Simulation summary

- cubic CuCl [Pa3̄, #205]: DFT (r2SCAN) mean on site force constant (Cu) 45 N/m, mean on site force constant (Cl) 82 N/m
- tetragonal AgBiOSe [P4/nmm, #129]: DFT (r2SCAN) mean on site force constant (Ag) 58 N/m, mean on site force constant (Bi) 116 N/m, mean on site force constant (O) 112 N/m, mean on site force constant (Se) 70 N/m
- cuprostibite (Cu₂Sb): DFT (r2SCAN) mean on site force constant (Cu) 71 N/m, mean on site force constant (Sb) 104 N/m
- vacancy-ordered double perovskite Cs₂TeBr₆: r2SCAN+rVV10 mean on site force constant (Cs) 20 N/m, mean on site force constant (Te) 180 N/m, mean on site force constant (Br) 48 N/m
- monoclinic BaAl₂P₂ [P2₁/c, #14]: DFT (r2SCAN) mean on site force constant (Ba) 58 N/m, mean on site force constant (Al) 139 N/m, mean on site force constant (P) 133 N/m